DFT (PBE) predicts that ZrB2C2 [Pbam] has a magnetic moment per formula unit of 0.00 μB.

r2SCAN meta-GGA gives LiBeAlSi3As6 [P21] a magnetic moment per formula unit of 0.00 μB.

r2SCAN meta-GGA gives GaAlO3 [R3c] a magnetic moment per formula unit of 0.00 μB.

r2SCAN+U+rVV10 predicts that Rb2NaTiCl6 [C2/m] has a magnetic moment per formula unit of 0.00 μB.

HSE06 hybrid DFT gives CaSc2O4 (calcium scandate) [Pnma] a magnetic moment per formula unit of 0.00 μB.

r2SCAN meta-GGA gives Mn2Fe3Al3 [I4/mmm] (remark: the magnetic order is undecided) a magnetic moment per formula unit of 12.46 μB.

DFT (PBE) gives Sr2CuWO6 [I4/m] (remark: other calculations of this phase find no net moment) a magnetic moment per formula unit of 0.95 μB.

PBE0 gives AgFeC2O6 [R-3] (remark: not the ground state) a magnetic moment per formula unit of 5.0 μB.

r2SCAN+rVV10 gives cubic Laves phase lanthanum dialuminide [Fd-3m] a magnetic moment per formula unit of 0.00 μB.

r2SCAN+rVV10 gives ScSnSbS5 [P-1] a magnetic moment per formula unit of 0.00 μB.

optB86b-vdW gives Pa2Ti [R-3m] a magnetic moment per formula unit of 0.00 μB.

r2SCAN meta-GGA gives Gd3CO2 [Immm] a magnetic moment per formula unit of 0.00 μB.

r2SCAN meta-GGA predicts that double perovskite Ca2MgOsO6 has a magnetic moment per formula unit of 2.0 μB.

r2SCAN+U predicts that Ag2CdO4 [I41/amd] has a magnetic moment per formula unit of 0.00 μB.

r2SCAN meta-GGA gives Zr6Rh7Al16 [Fm-3m] (remark: the magnetic order is undecided) a magnetic moment per formula unit of 2.43 μB.

DFT (PBEsol) predicts that CrSe (chromium(II) selenide) [Cmcm] (remark: another spin order may be lower) has a magnetic moment per formula unit of 3.40 μB.

HSE06 hybrid DFT predicts that Mg6PdO8 [Fm-3m] has a magnetic moment per formula unit of 0.00 μB.

r2SCAN+rVV10 predicts that ZrSb [P63/mmc] has a magnetic moment per formula unit of 0.00 μB.

r2SCAN+rVV10 predicts that Pb6S5 [C2/m] has a magnetic moment per formula unit of 0.00 μB.

r2SCAN meta-GGA predicts that Cs2EuO2 [P-3m1] (remark: the magnetic order is undecided) has a magnetic moment per formula unit of 6.48 μB.

r2SCAN+rVV10 gives NaBaGe2 [Pnma] a magnetic moment per formula unit of 0.00 μB.

r2SCAN meta-GGA gives OsIr [Pmma] a magnetic moment per formula unit of 0.00 μB.

r2SCAN meta-GGA gives L10 iron platinum [P4/mmm] a magnetic moment per formula unit of 3.53 μB.

r2SCAN+U gives K2UCl5 [Pnma] a magnetic moment per formula unit of 3.00 μB.